Crystal; Space group; Method; Remark; Result
Zn₁₁AuCa; C2/m; r²SCAN; -; "plasma energy 5.98 eV; v_F,rms 7.87 ×10⁵ m/s; ρλ 11.7 ×10⁻¹⁶ Ω m²; lowest Drude plasma frequency 5.35 eV; largest principal plasma frequency 6.71 eV; resistivity × MFP along the best axis 10.2 ×10⁻¹⁶ Ω m²"
PtMgO₃; R3c; r²SCAN; signs depend on the cell's orientation; "second-harmonic generation coefficient d22 -19.4 pm/V; second-harmonic generation coefficient d31 -15.0 pm/V; second-harmonic generation coefficient d33 10.3 pm/V"
AuCu₂Ti₃; P4mm; r²SCAN; -; density ρ 8.53 g/cm3
K3Ba2NpO6; C2/m; r2SCAN+U; -; "main component V_zz of the EFG tensor at Ba 18.3 ×10²¹ V/m²; quadrupole asymmetry parameter for barium 0.06; abs(C_Q) for Ba 104 MHz; highest ν_NQR(Ba) 52.1 MHz"